With r2SCAN meta-GGA, we obtain for Nb1 Ru1(100) surface in P4/mmm (terminated by Ru over Nb) an E<sub>vac</sub> − E<sub>F</sub> of 4.07 eV.
Calculations on Er3Al5O12 in Ia-3d with r2SCAN meta-GGA yield an oxygen electric field gradient (V<sub>zz</sub>) of 2.44 ×10²¹ V/m², an oxygen electric field gradient (EFG) asymmetry parameter of 0.95, an unsigned quadrupole coupling constant (QCC) of O of 1.51 MHz and a position of the highest-frequency peak in the oxygen NQR spectrum of 0.403 MHz.
Calculations on coesite (silica) (T = 600 K) with r2SCAN meta-GGA yield a wavenumber below which modes carry 50% of the heat in a polycrystal with 100 nm grains of 128 cm-1 and a wavenumber below which modes carry 90% of the heat in a polycrystal with 100 nm grains of 583 cm-1.
Calculations on Au2 Ca2 Ga1 Mg3(010) surface in Cm (d<sub>slab</sub> = 4.4 Å) with HSE06 hybrid DFT yield an E<sub>vac</sub> − E<sub>F</sub> of 3.15 eV.
Experimentally, NiI2 (R-3m) has a static permittivity of 6.2 (along c, infrared reflectivity). With r2SCAN+U+rVV10 and HSE06, we obtain for CdCl2-type nickel iodide a static dielectric constant κ of 7.2.
Calculations on Al2 F9 In1 in P321 with r2SCAN meta-GGA (remark: signs depend on the cell's orientation) yield a lattice contribution to the linear electro-optic coefficient r<sub>41</sub> of -0.48 pm/V and a lattice contribution to the linear electro-optic coefficient r<sub>11</sub> of 0.01 pm/V.
Calculations on Na1 Nb1 O6 Ra1 Ti1 in F-43m with r2SCAN meta-GGA yield an electron effective mass of 0.60 m_e.
Calculations on Ag1 Cd4 Li3 Rh4 Sn4(101) surface in P-42m with RPBE (remark: relaxed again to a volume 8% larger than its try's) yield an E<sub>ads</sub>(H) from RPBE of -0.34 eV.
With r2SCAN shifted to the HSE06 gap, we obtain for Am1 Cs3 F8 in I4/mmm a theoretical offset of the absorption onset above the band gap of 0.64 eV, a threshold energy for direct absorption of 10 per micrometer of 3.36 eV, an α<sub>dir</sub>(589 nm) of 0.00 per μm and a theoretical maximum power conversion efficiency of a 0.5 μm thick solar cell from direct absorption of 3.1 %.
Calculations on La5SbS4 in Immm with r2SCAN+rVV10 yield a DOS at E<sub>F</sub> of 0.52 per eV per atom.
Calculations on Mg2 Ni1 Pd1 in P4/mmm with vdW-DF2 (remark: doubtful: it relaxed to a cell whose proportions differ from the given one's by over 8%) yield a mean density of states in a window of roughly ±0.2 eV centred on E<sub>F</sub> of 0.501 states/eV per atom and an average Fermi velocity of 5.276 10⁵ m/s.
Calculations on rubidium metatitanate (Rb<sub>2</sub>TiO<sub>3</sub>) in P-1 with r2SCAN meta-GGA yield a self-trapping energy of the electron polaron of 0.52 eV, an electron polaron level depth (E<sub>CBM</sub> − ε<sub>pol</sub>) of 1.75 eV and a Ti-site electron polaron level below the conduction band edge of 1.75 eV.
Calculations on Cl6 Cs1 In2 La1 in R3 with DFT (PBEsol) yield a V/N of 36.3 A^3/atom.
With optB88-vdW, we obtain for Al1 Ca4 Cd1 Pt4 in Pmmm (SL with (m, n) = (1, 1)) a mean density of states in a window of roughly ±0.4 eV centred on E<sub>F</sub> of 0.391 states/eV per atom.
Calculations on Pd1 Se2 Ti6 in P-62m (lattice parameters set to Zr<sub>6</sub>PdSe<sub>2</sub> values) with SCAN yield a mean density of states in a window of roughly ±0.2 eV centred on E<sub>F</sub> of 0.721 states/eV per atom.
Calculations on B2 C2 Eu1 in I4/mcm with HSE06 hybrid DFT yield a theoretical energy band gap of 0.22 eV.
With r2SCAN+rVV10, we obtain for Bi3 Br1 Se4 in C2/m an n-type DOS effective mass of 0.86 m_e, a N<sub>c</sub> at room temperature of 2e+19 per cm³, an energy separation to the next conduction band of 0.40 eV, a hole effective mass of 1.1 m_e, a hole DOS mass m<sub>dh</sub> of 1.8 m_e and a N<sub>v</sub> at room temperature of 6.3e+19 per cm³.
With HSE06 hybrid DFT, we obtain for Bi3 Pd8 Sb1 Sr4 in Fmm2 a mean density of states in a window of roughly ±0.4 eV centred on E<sub>F</sub> of 0.317 states/eV per atom.
With r2SCAN with spin–orbit coupling, we obtain for electrons in DyMgIn in P-62m (remark: The undoped crystal's own electrons and holes change the coefficient by 10 μV/K or more up to 10²¹ per cm³ at 300 K, up to 10²¹ at 600 K and up to 10²¹ at 900 K, and the second set's often at heavier doping and lower temperature too. Those values hang on the overlap, and on giving electrons and holes the same relaxation time. r2SCAN can close a real gap. In the DFT code and without spin-orbit coupling, HSE06 gives these bands no gap) a Seebeck coefficient at 900 K and a carrier concentration of 1e+18 cm⁻³ of -28 μV K⁻¹, a Seebeck coefficient at 900 K and a carrier concentration of 1e+19 cm⁻³ of -28 μV K⁻¹, a Seebeck coefficient at 900 K and a carrier concentration of 1e+20 cm⁻³ of -31 μV K⁻¹ and a Seebeck coefficient at 900 K and a carrier concentration of 1e+21 cm⁻³ of -42 μV K⁻¹.
With r2SCAN+rVV10, we obtain for Br5 Cs1 Tl2 Zn1 in I4/mcm a hole effective mass m<sub>h</sub>* in the (001) plane of 1.1 m_e and a hole effective mass along c of 6.2 m_e.
Calculations on F6 Li1 Sc1 V1 in P4<sub>2</sub>nm with r2SCAN+U yield a ΔE<sub>hull</sub> of 10 meV atom⁻¹ and a calculated density of 3.36 g/cc.
Calculations on Bi2 Mg6 Rh1 in Immm with r2SCAN+rVV10 yield a rhodium electric field gradient (V<sub>zz</sub>) of -9.30 ×10²¹ V/m², a rhodium electric field gradient (EFG) asymmetry parameter of 0.53, a bismuth electric field gradient (V<sub>zz</sub>) of 22.8 ×10²¹ V/m², a bismuth electric field gradient (EFG) asymmetry parameter of 0.84, an unsigned quadrupole coupling constant (QCC) of Bi of 233 MHz and a position of the highest-frequency peak in the bismuth NQR spectrum of 36.5 MHz.
With r2SCAN meta-GGA, we obtain for Ca1 Cu2 Zr1 in P4/mmm a spin-wave bandwidth of 150 meV.
With CHGNet 0.3.0 (machine-learned potential), we obtain for Tl2CrF6 in P-3m1 a V/N of 16.5 A^3/atom.